According to r2SCAN shifted to the HSE06 gap, K3Si(NO3)F6 [P63/mmc] has a n_o(589 nm) of 1.50 and an index of refraction along c at a wavelength of 589 nm of 1.39. At the r2SCAN+rVV10 level, a film of Ag(110) (Fm-3m) on CdSe(110) (F-43m), coincidence cell 2 shows a shortest interatomic distance across the interface of 2.57 angstrom and an interfacial dipole energy of -0.646 eV. At the DFT-r2SCAN level, the (110) facet of Y3HfAs4 [Cmmm] (outermost layer half a layer of Y, subsurface 2 As) shows a workfunction of 2.58 eV. According to r2SCAN+U, Li4Mn3O7 [P-1] has an effective mass of electrons of 2.10 mₑ. According to DFT-r2SCAN, the (310) facet of Mg2NiIr5B2 [P4/mbm] (outermost layer B, subsurface half a layer of Ir and 2 Ir) has a workfunction of 4.90 eV. At the r2SCAN+rVV10 level, the (010) facet of La2AgSi [P21/m] (8.8 Å slab) shows a DOS near E_F (about ±0.2 eV) of 0.912 states/eV per atom. At the r2SCAN+rVV10 with HSE06 band edges level, monolayer MoS2 on RuO2(110) (remark: this method failed a lab check: a barrier's change between two contacts, against spectra) shows an n-type Schottky barrier of 1.16 eV and a p-type Schottky barrier of 0.919 eV. According to Boltzmann equation in r2SCAN+rVV10, LiAg3Si2O6 [P21] has an off-diagonal share of the phonon thermal conductivity at 300 K (r2SCAN including dispersion interactions) of 44 %, an anisotropy factor κ_lat(max)/κ_lat(min) at T = 300 K from the BTE with the r2SCAN meta-GGA of 1.67, a lowest directional κ_L at 300 K (r2SCAN, phonon BTE) of 0.92 W m-1 K-1, a mean relative phonon linewidth at 300 K (dispersion-corrected r2SCAN) of 5.4 % and a BTE-calculated mean phonon thermal conductivity κ_ph at 300 K using the r²SCAN functional of 1.15 W m-1 K-1.